Calculated properties

Sc3Ru2RhAl3 (space group P-62m) | DFT-r2SCAN | ε″ (interband, 3 eV): 13 | ε″ (interband, 5 eV): 7.9
SrTiSi3O9 (space group P-6c2) | r²SCAN shifted to the HSE06 gap | photon energy at which the direct absorption coefficient reaches 1 μm⁻¹: 5.08 eV | computed absorption onset relative to the band gap: 0.06 eV | photon energy at which the direct absorption coefficient reaches 10 μm⁻¹: 5.32 eV | linear absorption coefficient (direct transitions, 589 nm): 0.00 per μm | photovoltaic efficiency limit of a 0.5 μm film from direct optical transitions: 0.0 %